Computed values

PBEsol + SOC predicts that YIr3B2 (space group P6/mmm) has a T_c (μ* = 0.10) of 5.6 K and a T_c (μ* = 0.16) of 3.5 K.
r2SCAN meta-GGA gives RbY(SeO3)2 (space group Pnma) a distance to the convex hull of 0.0 meV per atom, a cohesive energy (E_coh) of 4.63 eV per atom and a D_calc of 4.04 g/cm³.
r²SCAN+rVV10 predicts that 1L-MoTe2 in contact with Ti (0001) has an unrelaxed work of adhesion of 1.693 J/m^2, a monolayer–substrate separation of 2.526 Å, a contact work function of 4.597 eV and a change in vacuum level upon adsorption of the 2D material of -0.323 eV.
r2SCAN meta-GGA predicts that Heusler NbCo2Al (space group Fm-3m) (+3% shear strain between [001] and [110]) has a lowest Γ-point phonon frequency excluding acoustic modes (imaginary reported as negative) of 214.3 cm-1.
r2SCAN meta-GGA gives Ag4BaSn (space group F-43m) an interband ε_2 at 3 eV of 9.4 and an interband ε_2 at 5 eV of 2.6.
SevenNet-l3i5 (machine-learned potential) predicts that FeMn3Ni2 (space group P4/mmm) (remark: doubtful: it relaxed to a cell whose proportions differ from the given one's by over 8%) has a formation energy per atom of -0.04 eV per atom.
r²SCAN+rVV10 gives Bi2NaRb2Sc (space group Ibam) a Rb 4p PDOS per atom integrated over occupied states of 6.0, an occupied Rb 4p band centre relative to the VBM of -12.10 eV, a Sc 3d PDOS per atom integrated over occupied states of 1.6, an occupied Sc 3d band centre relative to the VBM of -1.11 eV, a Bi 6s PDOS per atom integrated over occupied states of 1.8 and an occupied Bi 6s band centre relative to the VBM of -9.79 eV.
SCAN predicts that K2LiNaTe2 (space group P-4m2) has an electron effective mass m* of 0.25 mₑ.
r²SCAN+SOC gives a B-on-N substitution (next to 6 Nb) in MoN4Nb3 (space group P-6m2) (site fraction 1/16) an energy of substitution of 1.75 eV.
r²SCAN with HSE06 band edges gives a C-on-O substitution in scheelite-type CaMoO4 (in the growth limit that most favours this defect) (remark: further charges may be stable) a defect formation energy at mid-gap of 3.63 eV.
r2SCAN meta-GGA predicts that Pt2RhSb (space group Cmmm) has a plasma frequency of 3.42 eV, a root-mean-square Fermi velocity of 4.83 ×10⁵ m/s, a product of electrical resistivity ρ and carrier mean free path λ of 21.7 ×10⁻¹⁶ Ω m², a smallest intraband plasma frequency of 2.71 eV, a plasma frequency along the direction where it is highest of 4.05 eV and a resistivity–mean free path product along the best axis of 17.3 ×10⁻¹⁶ Ω m².
r2SCAN meta-GGA predicts that TaNb3Ru6 (space group P21/m) has a plasma frequency of 2.38 eV, a root-mean-square Fermi velocity of 2.36 ×10⁵ m/s, a product of electrical resistivity ρ and carrier mean free path λ of 22.8 ×10⁻¹⁶ Ω m², a smallest intraband plasma frequency of 2.26 eV, a plasma frequency along the direction where it is highest of 2.52 eV and a resistivity–mean free path product along the best axis of 21.0 ×10⁻¹⁶ Ω m².
OFR2 gives Ga5Al2As4P3 (space group R3m) a computed VBM–CBM gap of 1.22 eV.
r²SCAN+rVV10 shifted to the HSE06 gap gives C7H13N3O3 (space group P2_1) a n_∞ of 1.66, a high-frequency dielectric constant ε_∞ of 2.76, a refractive index at 589 nm of 1.69, a static electronic birefringence of 0.287, a double refraction for 589 nm light of 0.324 and a reciprocal dispersive power of 31.
r2SCAN meta-GGA predicts that Ag3Au2Cu (space group P-1) has a D(E_F) of 0.26 per eV per atom.
r²SCAN+rVV10 gives amorphous Si88H12 at 2.099 g/cm³ (remark: a learned potential made the glass) a Young's modulus E of 94.2 GPa, an average coordination number of 3.98, a mean bond length ⟨d⟩ of 2.366 Å, a formation energy of 0.246 eV per atom and a P of -1.0 GPa.